Simulation summary

compound	symmetry	functional	remark	result
HgZn2Sn3P6	P-4m2	DFT (PBE)	-	unit-cell volume (12 atoms) 290.7 Å³
Nb2PtAl3	Cmmm	HISS	-	cell volume V 188.6 Å³; number of atoms in the cell 12
RbF2	I4/mmm	WC	-	cell volume 113.3 Å³; number of formula units Z 2; volume per atom 18.89 Å³
Li2NbBiO6	R-3	PET-OMAD-S+D3(BJ) (machine-learned potential)	-	unit cell volume (hexagonal axes) 328.5 Å³; number of atoms in the cell 30
Zr3IrRhNiAl3	P-6	PET-OMat-S (machine-learned potential)	-	volume of the unit cell (9 atoms) 152.5 Å³
Sc2FeIr2CoAl2	P-4m2	hybrid DFT (HSE06)	doubtful	unit cell volume (Z = 1) 116.8 Å³; volume per atom 14.60 Å³
V2CoAu	P4/mmm	MACE-MPA-0 (machine-learned potential)	-	volume of the unit cell (4 atoms) 56.02 Å³
Al3P2As	P3m1	GFN1-xTB (tight binding)	-	conventional cell volume 257.6 Å³; number of atoms in the cell 12
Li5TcO6	C2/m	DFT (r2SCAN)	-	unit cell volume (Z = 2) 202.6 Å³
La2TiTe	R-3m	hybrid DFT (HSE06)	not the ground state; doubtful	unit cell volume (hexagonal axes, Z = 3) 403.1 Å³; volume per atom 33.59 Å³
TaMoSe3Te	P3m1	PBE+D3(BJ)	-	unit cell volume (Z = 1) 128.7 Å³; volume per atom 21.45 Å³
Ti2CTe2	I4/mmm	rVV10	-	volume of the unit cell (10 atoms) 230.3 Å³
Y2ZnAl	P4/mmm	hybrid DFT (HSE06)	-	volume of the unit cell (Z = 1) 92.83 Å³
Ta3Ni4Be2Si2	Immm	DFT (PBE)	-	unit-cell volume 275.7 Å³; number of formula units Z 2
CaMnSn	P4/nmm	CHGNet 0.3.0 (machine-learned potential)	not the ground state	volume of the unit cell 150.3 Å³; number of formula units Z 2; volume per atom 25.05 Å³
NiSi3P4	I-42m	r2SCAN+rVV10	-	cell volume V 275.5 Å³; number of formula units Z 2; volume per atom 17.22 Å³
ZrSc2Pt3Zn3	Amm2	DFT (PBEsol)	-	unit-cell volume 304.1 Å³; number of atoms in the cell 18
MgZnO2	P4/nmm	SevenNet-0 (machine-learned potential)	-	volume of the conventional unit cell (8 atoms) 79.36 Å³
SrPtNi	Imma	DFT (r2SCAN)	-	volume of the conventional unit cell (Z = 4) 219.1 Å³; volume per atom 18.26 Å³
Sb2WO6	Aea2	PET-OMat-S (machine-learned potential)	doubtful: it relaxed to a cell whose proportions differ from the given one's by over 8%	unit cell volume 520.3 Å³; number of formula units Z 4; volume per atom 14.45 Å³
Sc3In(SH)4S4	P3m1	DFT (r2SCAN)	-	volume of the conventional unit cell (Z = 1) 309.0 Å³
Cs4MnS4	P2/m	DFT (r2SCAN)	-	cell volume V (18 atoms) 665.8 Å³
Cs2AgSnBr5Cl	I4mm	DFT (LDA)	-	volume of the unit cell 629.4 Å³; number of formula units Z 2; volume per atom 31.47 Å³
Sc2In4O9	P-3c1	hybrid DFT (HSE06)	-	unit cell volume 369.9 Å³; number of atoms in the cell 30
BaTe2O6	Cmcm	DFT (PBE)	-	unit cell volume (36 atoms) 554.0 Å³
HgI2	P63mc	r2SCAN+rVV10	-	volume of the conventional unit cell 239.8 Å³; number of formula units Z 2; volume per atom 39.96 Å³
CaAu4Sn12	Im-3	DFT (r2SCAN)	-	unit cell volume (Z = 2) 891.1 Å³; volume per atom 26.21 Å³
graphite (C)	P63/mmc	rev-vdW-DF2	-	unit cell volume 34.81 Å³; number of atoms in the cell 4
La3LuAg4O4	I4mm	DFT (r2SCAN)	-	volume of the unit cell 487.6 Å³; number of formula units Z 2
Ca3Pd2Au7	R-3m	DFT (r2SCAN)	-	unit cell volume (hexagonal axes, 36 atoms) 730.1 Å³
GeTe	Cmc21	rev-vdW-DF2	-	unit-cell volume (8 atoms) 245.6 Å³; volume per atom 30.70 Å³
Bi3Tl3Se2STe3	Cm	OFR2	-	conventional cell volume (Z = 2) 747.3 Å³